r2SCAN gives crystalline Au3In a relative volume of formation of -6.77 %, a formation enthalpy of -54.32 kJ/mol, an energy relative to the lowest-energy decomposition products of 0.60 kJ/mol, an E of 60.300 GPa, a volume modulus of elasticity of 126.5 GPa and a shear modulus of 21.2 GPa.
r2SCAN predicts that Mo4AlGeC2 (P-6m2) has a ΔE_hull of 96 meV atom⁻¹, a cohesive energy per atom of 5.76 eV per atom, a DOS at the Fermi level of 0.53 per eV per atom, a bare electronic specific heat coefficient γ of 9.92 mJ/(mol K²) and a mass per unit volume of 7.94 g/cm^3.
r2SCAN predicts that Mg3Pd2PtZn3 (P-62m) has a ΔE_hull of 101 meV atom⁻¹, a cohesive energy per atom of 3.10 eV per atom, a DOS at the Fermi level of 0.35 per eV per atom, a bare electronic specific heat coefficient γ of 7.38 mJ/(mol K²), a mass per unit volume of 8.04 g/cm^3 and a ΔH_f (incl. SOC) of -0.489 eV per atom.
r2SCAN predicts that amorphous Ni0.59Al0.22Nb0.12W0.07 alloy (remark: a learned potential made the glass; some cells are partly ordered) has a S_vib at T = 300 K of 3.55 k_B per atom and a zero-point energy (ZPE) of 38.2 meV atom⁻¹.
r2SCAN gives Ni2CoTe2 (Ibam) a ΔE_hull of 145 meV atom⁻¹, a cohesive energy per atom of 3.73 eV per atom, a DOS at the Fermi level of 0.45 per eV per atom, a bare electronic specific heat coefficient γ of 5.30 mJ/(mol K²), a mass per unit volume of 8.85 g/cm^3 and a ΔH_f (incl. SOC) of -0.006 eV per atom.
r2SCAN predicts that Ca3TaNb3N8 (R-3m) has a ΔE_hull of 37 meV atom⁻¹, a cohesive energy per atom of 6.12 eV per atom, a DOS at the Fermi level of 0.25 per eV per atom, a bare electronic specific heat coefficient γ of 9.0 mJ/(mol K²), a mass per unit volume of 6.03 g/cm^3 and a ΔH_f (incl. SOC) of -1.328 eV per atom.
r²SCAN+rVV10 predicts that amorphous Si46H35N19 at 1.956 g/cm³ (remark: a learned potential made the glass) has a S_vib at T = 300 K of 1.49 k_B per atom and a zero-point energy (ZPE) of 133 meV atom⁻¹.
r2SCAN predicts that Sr3NiAg (C2/m) has a ΔE_hull of 48 meV atom⁻¹, a cohesive energy per atom of 2.67 eV per atom, a DOS at the Fermi level of 0.73 per eV per atom, a bare electronic specific heat coefficient γ of 8.55 mJ/(mol K²) and a mass per unit volume of 4.00 g/cm^3.
self-consistent phonons (a learned potential corrected by r²SCAN, on DFT's structure as the potential relaxed it when warm) gives BiSn4PTe4 (Cm) (temperature: 300) a SCPH phonon free energy at 300 K using a machine-learned potential corrected to r2SCAN of -73.6 meV atom⁻¹, a vibrational entropy at 300 K from SCPH with an r2SCAN-corrected machine-learning potential of 490 J/(mol K), a minimum T with no imaginary phonon modes (SCPH + r²SCAN-corrected MLIP) of 0.0 K and a σ^A (300 K, SCPH, r2SCAN-corrected MLIP, no zero-point motion) of 0.34.
PBEsol+DMFT predicts that AuCu2GaS4 (P1) (remark: doubtful: differences from other cells or methods may come from unequal k-meshes, smearings or other settings) has a Sommerfeld coefficient γ of 11.192 mJ/(mol K²).
r2SCAN predicts that Y2TeO6 (P2_12_12_1) has a C_V at 50 K of 22.5 J/(mol K), a C_V at 100 K of 67.5 J/(mol K), a C_V at 200 K of 132.3 J/(mol K), a C_V at 298 K of 169.2 J/(mol K), a C_V at 600 K of 207.0 J/(mol K) and a C_V at 1000 K of 217.8 J/(mol K).
PBEsol+DMFT predicts that RuAg6IrPd (Imm2) has a Sommerfeld coefficient γ of 52.938 mJ/(mol K²).
r²SCAN+rVV10 gives Hf2TiS6 (C2/m) a vibrational entropy at 50 K of 28.8 J/(mol K), a vibrational entropy at 100 K of 81.0 J/(mol K), a vibrational entropy at 200 K of 181.8 J/(mol K), a vibrational entropy at 298 K of 258.3 J/(mol K), a vibrational entropy at 600 K of 406.8 J/(mol K) and a vibrational entropy at 1000 K of 519.3 J/(mol K).
r2SCAN gives SrLaN2 (C2/m) a ΔE_hull of 43 meV atom⁻¹, a cohesive energy per atom of 4.89 eV per atom, a DOS at the Fermi level of 0.20 per eV per atom, a bare electronic specific heat coefficient γ of 1.88 mJ/(mol K²) and a mass per unit volume of 5.32 g/cm^3.
r2SCAN gives Zr6Co2Ag (Immm) a ΔE_hull of 80 meV atom⁻¹, a cohesive energy per atom of 5.26 eV per atom, a DOS at the Fermi level of 0.83 per eV per atom, a bare electronic specific heat coefficient γ of 17.64 mJ/(mol K²) and a mass per unit volume of 7.23 g/cm^3.
PBEsol+DMFT gives ordered TiSi0.5Ge0.5 (Pmc2_1) a Sommerfeld coefficient γ of 1.146 mJ/(mol K²).
r2SCAN gives MnPt9Ge2 (P4/mmm) a ΔE_hull of 65 meV atom⁻¹, a cohesive energy per atom of 5.50 eV per atom, a DOS at the Fermi level of 0.57 per eV per atom, a bare electronic specific heat coefficient γ of 16.1 mJ/(mol K²), a mass per unit volume of 17.89 g/cm^3 and a ΔH_f (incl. SOC) of -0.299 eV per atom.
r2SCAN predicts that Sr2Ag4InAl3 (P-4m2) has a ΔE_hull of 72 meV atom⁻¹, a cohesive energy per atom of 3.09 eV per atom, a DOS at the Fermi level of 0.45 per eV per atom, a bare electronic specific heat coefficient γ of 10.7 mJ/(mol K²) and a mass per unit volume of 5.84 g/cm^3.
r²SCAN+rVV10 gives K(NH3)2NH2 (C2221) a vibrational entropy at 50 K of 16 J/(mol K), a vibrational entropy at 100 K of 53 J/(mol K), a vibrational entropy at 200 K of 122 J/(mol K), a vibrational entropy at 298 K of 176 J/(mol K), a vibrational entropy at 600 K of 294 J/(mol K) and a vibrational entropy at 1000 K of 400 J/(mol K).
PBEsol+DMFT gives MoIr8 (I4/mmm) a Sommerfeld coefficient γ of 16.344 mJ/(mol K²).
r²SCAN+rVV10 predicts that Sr2Bi2CuO6 (Cccm) has a ΔE_hull of 44 meV atom⁻¹, a cohesive energy per atom of 4.64 eV per atom, a DOS at the Fermi level of 0.13 per eV per atom, a bare electronic specific heat coefficient γ of 3.4 mJ/(mol K²), a mass per unit volume of 7.28 g/cm^3 and a ΔH_f (incl. SOC) of -1.832 eV per atom. As measured, Sr2Bi2CuO6 (Bi2201) has a density of 7.05 g/cm³ (maximum density of ceramics, approximate). As measured, Sr2Bi2CuO6 (phase not stated) has a Sommerfeld coefficient of 10 mJ/(mol K²) (single crystal, normal state in 5 T field, approximate, oxygen content 6+y).
a learned potential, harmonic, at constant volume, on a structure that the potential relaxed and DFT didn't gives Hf2Zr3Ir3 (P63/mcm) a constant-volume heat capacity C_V at 298 K (MLIP, harmonic approximation) of 192.8 J/(mol K).
PBEsol+DMFT gives RhNiSi3Ge (Pm) a Sommerfeld coefficient γ of 3.006 mJ/(mol K²).
PBEsol+DMFT gives TaTiSi2 (Pmc2_1) (2/2 superlattice) a Sommerfeld coefficient γ of 4.708 mJ/(mol K²).